Calculated properties

Calculations on K8Na3LiP4 (space group Imm2, orthorhombic) with r2SCAN meta-GGA yield a conventional cell volume of 946.4 Å³, a number of formula units Z of 2 and a volume per atom of 29.57 Å³.